DFT results

Q: What does HSE06 give for I_Te in cadmium telluride in #181?
A: The (+/0) defect level above the top of the valence band is 0.92 eV and the (+/0) defect level below the bottom of the conduction band is 0.00 eV.
Measurements on CdTe (F-43m) find a defect level below the conduction band of 14.8 meV, or 0.0148 eV (for I, donor, Te site, Hall effect) and a defect level below the conduction band of 14 meV, or 0.014 eV (for I, donor, Te site, photoluminescence).

Task: estimate the HSE06 result for V vacancy in tetragonal zircon BiVO4 in I41/amd.
Answer: (3+/2+) defect level above the top of the valence band 0.41 eV and (3+/2+) defect level below the bottom of the conduction band 3.33 eV

Task: estimate the PBE0 result for a nearest-neighbor Y_Al–Cl_O pair in α-alumina (remark: the host may rearrange around Cl_O–Y_Al(-1)).
Answer: (+/−) defect level above the top of the valence band 8.28 eV

Q: What does r2SCAN give for a nearest-neighbor Mg_Hf–Lu_Hf pair in baddeleyite-type hafnium oxide (remark: the host may rearrange around Lu_Hf–Mg_Hf(0); the host may rearrange around Lu_Hf–Mg_Hf(-1))?
A: The (0/−) defect level above the top of the valence band is 0.36 eV.